First-principles data

r2SCAN run on PdAs2O6 [P-31m], at 300 K finished: ω at 50% κ_ph accumulation = 88 cm^-1, ω at 90% κ_ph accumulation = 242 cm^-1
r²SCAN+rVV10 run on orthorhombic Sr3Te2Se [Immm], absolute temperature 300 K finished: ω at 50% κ_ph accumulation = 53 cm^-1, ω at 90% κ_ph accumulation = 99 cm^-1
r²SCAN+U run on triclinic Fe2InSnO6 [P1], absolute temperature 600 K finished: ω at 50% κ_ph accumulation = 63 cm^-1, ω at 90% κ_ph accumulation = 169 cm^-1
r2SCAN run on CaLa2PdO6 [P21/c], at 600 K finished: ω at 50% κ_ph accumulation = 50 cm^-1, ω at 90% κ_ph accumulation = 178 cm^-1
r2SCAN run on tetragonal calcium fluoride [P42/mnm], absolute temperature 300 K finished: ω at 50% κ_ph accumulation = 103 cm^-1, ω at 90% κ_ph accumulation = 251 cm^-1
r²SCAN+rVV10 run on monoclinic WO(P2O7) [C2/m], absolute temperature 300 K finished: ω at 50% κ_ph accumulation = 60 cm^-1, ω at 90% κ_ph accumulation = 328 cm^-1
r2SCAN run on orthorhombic ScSbO4 [Cmmm], absolute temperature 600 K finished: ω at 50% κ_ph accumulation = 110 cm^-1, ω at 90% κ_ph accumulation = 318 cm^-1
r2SCAN run on tetragonal GaRuSbO6 [P42nm], absolute temperature 600 K finished: ω at 50% κ_ph accumulation = 99 cm^-1, ω at 90% κ_ph accumulation = 231 cm^-1
r²SCAN+rVV10 run on rhombohedral GeP2Se6 [R3], absolute temperature 300 K finished: ω at 50% κ_ph accumulation = 35 cm^-1, ω at 90% κ_ph accumulation = 64 cm^-1
r²SCAN+rVV10 run on rhombohedral ordered In0.5Ga0.5As0.5P0.5 [R3m], absolute temperature 600 K finished: ω at 50% κ_ph accumulation = 44 cm^-1, ω at 90% κ_ph accumulation = 102 cm^-1
r2SCAN run on tetragonal ordered Mg0.5Cd0.5S [P-4m2], absolute temperature 300 K finished: ω at 50% κ_ph accumulation = 37 cm^-1, ω at 90% κ_ph accumulation = 134 cm^-1
r²SCAN+rVV10 run on Rb2PtTe2 [Immm], at 300 K finished: ω at 50% κ_ph accumulation = 30 cm^-1, ω at 90% κ_ph accumulation = 71 cm^-1
r2SCAN run on orthorhombic lithium metagermanate [Cmc21], absolute temperature 300 K finished: ω at 50% κ_ph accumulation = 74 cm^-1, ω at 90% κ_ph accumulation = 256 cm^-1
r2SCAN run on tetragonal ordered Mg0.9375Zn0.0625O [P4/mmm], absolute temperature 300 K finished: ω at 50% κ_ph accumulation = 105 cm^-1, ω at 90% κ_ph accumulation = 372 cm^-1
r2SCAN run on tetragonal ZnIrSbO6 [P42nm], absolute temperature 300 K finished: ω at 50% κ_ph accumulation = 77 cm^-1, ω at 90% κ_ph accumulation = 160 cm^-1
r²SCAN+U run on Mg3VO4 [P2/c], at 300 K finished: ω at 50% κ_ph accumulation = 136 cm^-1, ω at 90% κ_ph accumulation = 317 cm^-1
r²SCAN+rVV10 run on CrSbSe4 [C2/m], at 600 K finished: ω at 50% κ_ph accumulation = 49 cm^-1, ω at 90% κ_ph accumulation = 101 cm^-1
r²SCAN+rVV10 run on monoclinic Hg2CdTe3 [Cc], absolute temperature 300 K finished: ω at 50% κ_ph accumulation = 15 cm^-1, ω at 90% κ_ph accumulation = 70 cm^-1
r²SCAN+rVV10 run on monoclinic CdZn2Se3 [Cc], absolute temperature 300 K finished: ω at 50% κ_ph accumulation = 31 cm^-1, ω at 90% κ_ph accumulation = 90 cm^-1
r2SCAN run on monoclinic Ge2P2S6 [P21/c], absolute temperature 300 K finished: ω at 50% κ_ph accumulation = 34 cm^-1, ω at 90% κ_ph accumulation = 98 cm^-1
r2SCAN run on monoclinic CaMg2Ga2N4 [Cm], absolute temperature 300 K finished: ω at 50% κ_ph accumulation = 82 cm^-1, ω at 90% κ_ph accumulation = 230 cm^-1
r2SCAN run on Ga3AlO6 [R-3], at 300 K finished: ω at 50% κ_ph accumulation = 94 cm^-1, ω at 90% κ_ph accumulation = 182 cm^-1
r²SCAN+U run on rhombohedral BiFe2ScO6 [R3], absolute temperature 600 K finished: ω at 50% κ_ph accumulation = 45 cm^-1, ω at 90% κ_ph accumulation = 225 cm^-1
r2SCAN run on ZnIrTaO6 [P42nm], at 300 K finished: ω at 50% κ_ph accumulation = 60 cm^-1, ω at 90% κ_ph accumulation = 173 cm^-1